DFT results

With r2SCAN, we obtain for Cu2In3Ga (space group P-4m2) a convex hull distance ΔE_hull of 28 meV/atom, a cohesive energy of 3.03 eV atom⁻¹, a Fermi-level density of states of 0.31 per eV per atom, an unrenormalised electronic heat capacity coefficient of 4.44 mJ/(mol K²) and a density of 7.63 g/cm3. Calculations on the Zr3MnAl3Si2 (10-10) surface (space group P-62m) (film 5.7 angstroms in thickness) with PBEsol+DMFT yield an electronic specific heat coefficient of 27.081 mJ/(mol K²).